Computed values

HSE run on InGaZnO4 (P2/m), Li on Zn's site next to N on O's site, an ordered alloy (remark: shallow levels aren't counted) finished: lowest stable charge state = -2 e
HSE run on monoclinic HfO2 (P21/c), Lu on Hf's site next to Si on Hf's site (remark: some electrons of Lu_Hf–Si_Hf(-3) may be the host's own; shallow levels aren't counted) finished: lowest stable charge state = -3 e